Y₆Si₂Te₃Se [C2/m]; r²SCAN+rVV10; EFG Vzz (Si): 0.24 ×10²¹ V/m²; quadrupole asymmetry parameter for silicon: 0.14; EFG Vzz (Se): -1.23 ×10²¹ V/m²; quadrupole asymmetry parameter for selenium: 0.77
Ag₂MnFe₂(PO₄)₃ [C2/c]; r²SCAN+U; EFG Vzz (Mn): 2.86 ×10²¹ V/m²; quadrupole asymmetry parameter for manganese: 0.88; magnitude of CQ(Mn): 22.9 MHz; highest Mn NQR frequency: 6.16 MHz; EFG Vzz (Fe): 6.52 ×10²¹ V/m²; quadrupole asymmetry parameter for iron: 0.28
Cs₂MnSnTe₄ [Fddd]; r²SCAN+rVV10; EFG Vzz (Cs): 3.69 ×10²¹ V/m²; quadrupole asymmetry parameter for cesium: 0.97; magnitude of CQ(Cs): 0.306 MHz; highest Cs NQR frequency: 0.059 MHz; EFG Vzz (Mn): -0.72 ×10²¹ V/m²; quadrupole asymmetry parameter for manganese: 0.40
Co₂PdPt₃ [P4/mmm]; r2SCAN; EFG Vzz (Co): -5.35 ×10²¹ V/m²; quadrupole asymmetry parameter for cobalt: 0.00; magnitude of CQ(Co): 54.3 MHz; highest Co NQR frequency: 11.6 MHz